Calculated properties

When Cu1 Pr1 Ra1 S3 [Cmcm] is calculated with r²SCAN+rVV10 (remark: 4f levels left out), the E_hull is 0.0 meV atom⁻¹, the D_calc is 5.78 g/cc and the formation energy per atom including spin-orbit coupling is -1.903 eV per atom.
When Br4 Ce1 Cs2 I2 [I4/mmm] is calculated with r²SCAN+rVV10, the E_hull is 16 meV atom⁻¹, the cohesive energy is 3.49 eV per atom, the D_calc is 4.51 g/cc and the formation energy per atom including spin-orbit coupling is -1.848 eV per atom.
We ran r²SCAN+rVV10 on Cs2TaI4Cl2 [C2/m] and found that its E_hull is 13 meV atom⁻¹, its cohesive energy is 3.46 eV per atom, its D_calc is 4.89 g/cc and its formation energy per atom including spin-orbit coupling is -1.413 eV per atom.
We ran r²SCAN on O1 Sr1 Te1 Zn1 [P212121] and found that its E_hull is 65 meV atom⁻¹, its cohesive energy is 3.87 eV per atom, its D_calc is 5.33 g/cc and its formation energy per atom including spin-orbit coupling is -1.769 eV per atom.